formula & method & remark & result \\
\hline
I-42d CuBSe2(101) on P42/nmc ZrO2(100) & r²SCAN+rVV10 with HSE06 band edges & - & hole barrier from CuBSe$_2$ into ZrO$_2$ 2.96 eV; electron barrier from ZrO$_2$ into CuBSe$_2$ -0.388 eV \\
cubic AlP(111)A deposited on trigonal La$_2$O$_3$(0001) & r²SCAN+rVV10 with HSE06 band edges & - & hole barrier from AlP into La$_2$O$_3$ 2.59 eV; electron barrier from La$_2$O$_3$ into AlP -0.424 eV \\
monoclinic ScTaO$_4$(110) deposited on orthorhombic CaB$_2$O$_4$(101) & r²SCAN+rVV10 with HSE06 band edges & - & hole barrier from ScTaO$_4$ into CaB$_2$O$_4$ 0.89 eV; electron barrier from CaB$_2$O$_4$ into ScTaO$_4$ -0.54 eV \\
tetragonal AgInSe$_2$(101) deposited on chalcopyrite AgGaTe$_2$(101), fit 2 & r²SCAN+rVV10 with dielectric-dependent hybrid r²SCAN band edges & not checked against measurements & hole barrier from AgInSe$_2$ into AgGaTe$_2$ -0.61 eV; electron barrier from AgGaTe$_2$ into AgInSe$_2$ -0.72 eV \\
β-TeO$_3$(01$\bar{1}$2) deposited on tetragonal HfO$_2$(001) & r²SCAN+rVV10 with HSE06 band edges & - & hole barrier from TeO$_3$ into HfO$_2$ -0.77 eV; electron barrier from HfO$_2$ into TeO$_3$ -3.93 eV \\
orthorhombic Sr$_2$Nb$_2$O$_7$(010) deposited on cubic Si(110), fit 2 & r²SCAN+rVV10 with HSE06 band edges & - & hole barrier from Sr$_2$Nb$_2$O$_7$ into Si -3.35 eV; electron barrier from Si into Sr$_2$Nb$_2$O$_7$ -0.410 eV \\
chalcopyrite MgGeAs$_2$(100) deposited on tetragonal ZnGeAs$_2$(100), fit 2 & r²SCAN+rVV10 & not checked against measurements & hole barrier from MgGeAs$_2$ into ZnGeAs$_2$ -0.41 eV; electron barrier from ZnGeAs$_2$ into MgGeAs$_2$ 0.22 eV \\
P2/c MgWO4(010) on Pbcn MgNb2O6(010) & r²SCAN+rVV10 with HSE06 band edges & - & hole barrier from MgWO$_4$ into MgNb$_2$O$_6$ -0.406 eV; electron barrier from MgNb$_2$O$_6$ into MgWO$_4$ -0.775 eV \\
cubic NaF(100) deposited on trigonal B$_2$O$_3$(01$\bar{1}$1) & r²SCAN+rVV10 with HSE06 band edges & - & hole barrier from NaF into B$_2$O$_3$ 0.425 eV; electron barrier from B$_2$O$_3$ into NaF 0.747 eV \\
orthorhombic MgB$_7$(010) deposited on cubic GeTe(110) & r²SCAN+rVV10 with HSE06 band edges & - & hole barrier from MgB$_7$ into GeTe -1.18 eV; electron barrier from GeTe into MgB$_7$ 0.69 eV \\
rhombohedral NaErS$_2$(10$\bar{1}$4) deposited on tetragonal Ga$_2$AsP(001) [zincblende (100)] & r²SCAN+rVV10 with HSE06 band edges & 4f levels left out & hole barrier from NaErS$_2$ into Ga$_2$AsP -1.97 eV; electron barrier from Ga$_2$AsP into NaErS$_2$ -0.591 eV \\
trigonal Pr$_2$O$_3$(0001) deposited on rhombohedral GeSb$_2$Te$_4$(0001) & r²SCAN+rVV10 with HSE06 band edges & 4f levels left out & hole barrier from Pr$_2$O$_3$ into GeSb$_2$Te$_4$ -2.64 eV \\
tetragonal InGaP$_2$(100) [zincblende (110)] deposited on tetragonal CdSnP$_2$(110) & HSE & not checked against measurements & hole barrier from InGaP$_2$ into CdSnP$_2$ -0.05 eV; electron barrier from CdSnP$_2$ into InGaP$_2$ 0.54 eV \\
chalcopyrite CuInTe$_2$(103) deposited on chalcopyrite AgGaTe$_2$(103), fit 2 & r²SCAN+rVV10 with HSE06 band edges & not checked against measurements & hole barrier from CuInTe$_2$ into AgGaTe$_2$ 0.17 eV; electron barrier from AgGaTe$_2$ into CuInTe$_2$ -0.06 eV \\
P63/mmc GaSe(0001) on Pm-3m CsPbF3(110) & r²SCAN+rVV10 with HSE06 band edges & - & hole barrier from GaSe into CsPbF$_3$ -0.60 eV \\
P42/mnm MgF2(110) on Fm-3m LiBr(110) & r²SCAN+rVV10 with HSE06 band edges & - & hole barrier from MgF$_2$ into LiBr -3.43 eV; electron barrier from LiBr into MgF$_2$ 0.0674 eV \\